Calculated properties

- IrRh7 (Fm-3m), neutral Rh vacancy (next to 2 Ir and 10 Rh), 32-atom cell: r²SCAN+D3(BJ) electronic DOS in a window of about ±0.4 eV centered on the Fermi energy 1.270 states/eV per atom
- cesium thallium lanthanum fluoride (CsTl$_2$LaF$_6$) (R3): r2SCAN heat of formation -3.06 eV/atom
- FePt$_5$ intermetallic (Cmmm): EAM (force field) lowest ω$_{opt}$(Γ) (< 0 if imaginary) 91.85 cm⁻¹
- Ge5Si11 (P1): r2SCAN valence-band Fröhlich constant 0.002, binding energy of the hole polaron 0.032 meV, mean LO phonon frequency ω$_{LO}$ 18 meV
- Ti2PdSb3 (P-4m2): OFR2 electronic DOS in a window of about ±0.2 eV centered on the Fermi energy 0.681 states/eV per atom
- Pt$_2$NbSe$_3$Te$_3$ (P3m1): r2SCAN (remark: doubtful: it includes the strain energy of another functional's geometry) heat of formation -0.45 eV/atom
- AuBe intermetallic (P2$_1$3): r2SCAN mass density 13.29 g cm⁻³, energy relative to competing phases -10 meV/atom, cohesion energy 3.74 eV/atom, DOS(E$_F$) 0.27 per eV per atom
- Zn$_2$SiF$_6$ (Pa$\bar{3}$): r2SCAN absolute Raman efficiency of the dominant line at wavenumbers greater than 50 cm⁻¹ 69.9 10⁻⁹ per cm and steradian, Raman efficiency summed over all non-longitudinal modes above 50 cm⁻¹ 189.1 10⁻⁹ per cm and steradian, fraction of the total integrated Raman intensity in the strongest peak 37 %, highest zone-centre vibrational wavenumber excluding the longitudinal-optical (LO) shift 747 cm⁻¹
- gallium aluminum sulfide (GaAlS$_3$) (Cmc2$_1$): LDA hole conductivity effective mass (directional harmonic mean) 1.341 m0
- molybdenum manganese boride (MoMn$_3$B$_4$) (Pm): r2SCAN elastic modulus c$_{11}$ 463 GPa, elastic modulus c$_{12}$ 123 GPa, elastic modulus c$_{13}$ 136 GPa, elastic modulus c$_{22}$ 536 GPa, elastic modulus c$_{23}$ 134 GPa, elastic modulus c$_{33}$ 407 GPa
- barium lanthanum vanadium oxide (BaLaV$_2$O$_6$) (P4/mmm): r2SCAN B$_0$ 192 GPa
- gadolinium technetium silicide (GdTcSi) (P4/nmm): r2SCAN density of states at the Fermi level 0.51 per eV per atom
- Mg3Au4Al (P4/mmm): mBEEF electronic DOS in a window of about ±0.2 eV centered on the Fermi energy 0.275 states/eV per atom
- NaInAl2Br8 (P-3m1): r²SCAN+rVV10 ΔE$_{hull}$ 63 meV/atom, cohesion energy 3.16 eV/atom, mass density 3.12 g cm⁻³
- Ba2RhZn3Sn4 (P-4m2): r2SCAN density of states at the Fermi level 0.53 per eV per atom
- Zr$_3$Co$_2$Ru intermetallic (Cmmm): r2SCAN CIELAB lightness L* 76, CIE a* 0.00, CIELAB b* -2, C* (CIELAB color) 2